Computed values

Compound & Symmetry & Case & Method & Remark & Result \\
\hline
MgSiP2 & Pna21 & As on Si's site & r2SCAN with HSE06 band edges & - & number of unpaired electrons in the +1 charge state 0.00; number of unpaired electrons in the 0 charge state 1; number of unpaired electrons in the -1 charge state 0.00 \\
ZnAlON & Pmc21 & electrons & r2SCAN + spin-orbit coupling & - & thermoelectric power (TEP) at 600 K with doping of 1e+18 per cubic centimetre -420 uV/K; thermoelectric power (TEP) at 600 K with doping of 1e+19 per cubic centimetre -228 uV/K; thermoelectric power (TEP) at 600 K with doping of 1e+20 per cubic centimetre -79 uV/K \\
Ru2TaZr & Fm-3m, cubic & - & r2SCAN meta-GGA & - & volume 16.4 Å^3/atom \\
GaY3S & Cmcm, orthorhombic & - & r2SCAN+rVV10 & - & (ρλ)_max (worst transport axis) 52.3 ×10⁻¹⁶ Ω m²; degree of transport spin polarisation 18 % \\
NdCaCsTe3 & Pmmn, orthorhombic & - & HSE06 hybrid DFT & 4f levels left out & computed energy band gap 1.85 eV \\
Al4NbTi5 & P4/mmm, tetragonal & - & r2SCAN meta-GGA & - & titanium 3d occupation number per atom 3.0; centre of gravity of the occupied Ti 3d states with respect to the Fermi energy -1.48 eV; niobium 4d occupation number per atom 4.5; centre of gravity of the occupied Nb 4d states with respect to the Fermi energy -1.40 eV; aluminum 3p occupation number per atom 2.4; centre of gravity of the occupied Al 3p states with respect to the Fermi energy -2.95 eV \\
Rb3AuO (110)/BiO2 (100) & - & - & r2SCAN+rVV10 with HSE06 band edges & - & valence band offset of Rb3AuO with respect to BiO2 1.68 eV; conduction band offset of Rb3AuO with respect to BiO2 0.342 eV \\
Ag2NaPO4 & I-42m, tetragonal & - & r2SCAN meta-GGA & - & volume 13.3 Å^3/atom \\